DFT results

According to r²SCAN, FeN3Nb3 (space group Pmma, no. 51) has a unit cell volume of 162.0 Å³ and a number of atoms in the cell of 14.
At the GGA-PBE level, cubic AsGa shows a conventional cell volume (Z = 4) of 190.1 Å³.
According to r²SCAN, CoFe7 (space group Fm-3m, no. 225) (remark: doubtful) has a unit-cell volume (32 atoms) of 380.6 Å³.
According to r²SCAN, B12F3Mg5Sc10 (space group P31m, no. 157) has a unit-cell volume of 414.6 Å³ and a number of formula units Z of 1.
At the GGA-PBEsol level, CNbV2 (space group Cmcm, no. 63) shows a volume of the unit cell of 185.5 Å³ and a number of formula units Z of 4.
At the HSE level, HfNi (space group P21/m, no. 11) shows a volume of the conventional unit cell of 64.29 Å³ and a number of formula units Z of 2.
According to PET-OMat-S+D3(BJ) (machine-learned potential), Br6Ca2Pb (space group P-31m, no. 162) has a conventional cell volume (9 atoms) of 301.2 Å³ and a volume per atom of 33.47 Å³.
At the PBE+D3 level, zinc-blende GaP (space group F-43m, no. 216) shows a volume of the conventional unit cell (Z = 4) of 163.7 Å³ and a volume per atom of 20.46 Å³.
At the SCAN level, AgCo2Sn (space group F-43m, no. 216) shows a unit cell volume (16 atoms) of 240.9 Å³ and a volume per atom of 15.05 Å³.
At the GGA-PBEsol level, perovskite LaO3Sc shows a conventional cell volume (20 atoms) of 262.1 Å³.
At the r2SCAN+U+rVV10 level, Br9Cr2Cs3Sr (space group P-3m1, no. 164) shows a unit-cell volume of 495.6 Å³ and a number of atoms in the cell of 15.
At the HSE12s+SOC level, Ni2ZrGe2 (space group I4/mmm) shows a cell volume V (Z = 2) of 144.9 Å³.
According to r2SCAN+rVV10+SOC, SnReS4 (space group Cm) has a unit cell volume (12 atoms) of 244.3 Å³.
According to rev-vdW-DF2, ClCuI (space group P-1, no. 2) has a cell volume of 153.9 Å³ and a number of atoms in the cell of 6.
According to SCAN+rVV10, AsS (space group P63/mmc, no. 194) has a conventional cell volume (Z = 2) of 73.38 Å³ and a volume per atom of 18.34 Å³.
According to HISS, Fe2Al3Ga (space group Fd-3m) has a conventional cell volume of 1245 Å³ and a number of atoms in the cell of 96.
At the PET-OMat-S (machine-learned potential) level, N2ScY (space group P4/mmm, no. 123) shows a unit cell volume (Z = 1) of 52.93 Å³.
According to r²SCAN, HfN3NbTi (space group P3m1, no. 156) has a unit-cell volume of 63.72 Å³ and a number of formula units Z of 1.
According to SevenNet-l3i5 (machine-learned potential), NaLiBa2Nb4O12 (space group I4/mmm) has a volume of the unit cell of 542.9 Å³ and a number of formula units Z of 2.
According to MACE-MPA-0+D3(BJ) (machine-learned potential), NaSe2Tl (space group R-3m, no. 166) has a volume of the conventional unit cell (hexagonal axes) of 295.7 Å³, a number of formula units Z of 3 and a volume per atom of 24.64 Å³.
At the r2SCAN+rVV10 level, Ca5N6Si2 (space group C2/m, no. 12) shows a conventional cell volume of 728.5 Å³, a number of formula units Z of 4 and a volume per atom of 14.01 Å³.
At the GGA-PBEsol level, Li2SrNiCuN2 (space group I-4m2) shows a unit cell volume of 362.0 Å³ and a number of formula units Z of 4.
At the r²SCAN level, IrAl3 (space group R-3m) shows a unit cell volume (hexagonal axes) of 180.7 Å³, a number of formula units Z of 3 and a volume per atom of 15.06 Å³.
According to r²SCAN, La2CuMnO6 (space group I4/m) has a unit cell volume (Z = 2) of 232.0 Å³.
According to GGA-PBEsol, Cu4NiRh5 (space group P3m1, no. 156) has a volume of the unit cell (Z = 1) of 125.6 Å³.
According to r²SCAN, Ag4Rh (space group I4/m, no. 87) has a volume of the unit cell of 164.6 Å³ and a number of formula units Z of 2.
According to GGA-PBEsol, HfNbO8Zr2 (space group I-4, no. 82) has a unit cell volume (24 atoms) of 261.5 Å³.
At the HSE level, C2GePb5 (space group R3m, no. 160) shows a unit cell volume (hexagonal axes, 24 atoms) of 602.3 Å³.
At the r²SCAN level, CoHf4Ir3Sb4 (space group P-43m, no. 215) shows a cell volume (12 atoms) of 242.1 Å³ and a volume per atom of 20.17 Å³.
According to r²SCAN, Rb5RhTeO2 (space group P4/mmm) has a cell volume V of 305.8 Å³ and a number of atoms in the cell of 9.
According to r2SCAN+rVV10, SScSe (space group C2/m, no. 12) has a unit cell volume (12 atoms) of 254.9 Å³.
According to GFN1-xTB (tight binding), GaInN2 (space group R3m, no. 160) has a cell volume V (hexagonal axes) of 179.2 Å³ and a number of formula units Z of 3.